With r2SCAN, we obtain for tetragonal LaOF (No. 129) a unit cell volume (Z = 2) of 96.84 Å³.

Calculations on Al4 As1 P1 Sb2 (No. 160) with r²SCAN+D3(BJ) yield a unit cell volume (hexagonal axes) of 602.0 Å³ and a number of formula units Z of 3.

With r2SCAN, we obtain for N4 Sc2 W1 (No. 164) a unit cell volume of 185.2 Å³ and a number of formula units Z of 2.

With r2SCAN, we obtain for F8 La2 Pb1 (No. 12) a unit cell volume (22 atoms) of 317.9 Å³ and a volume per atom of 14.45 Å³.

Calculations on ScNbCo2Sn2 (R3m) with LDA yield a unit cell volume (hexagonal axes) of 313.3 Å³, a number of formula units Z of 3 and a volume per atom of 17.41 Å³.

Calculations on Ga1 In1 Lu2 O6 (No. 12) with PBEsol yield a unit cell volume of 224.6 Å³ and a number of formula units Z of 2.

With r2SCAN, we obtain for K1 O6 V1 W1 (No. 9) a unit cell volume of 528.8 Å³ and a number of formula units Z of 4.

With RPBE, we obtain for Ru (Fm-3m) a unit cell volume (4 atoms) of 56.00 Å³.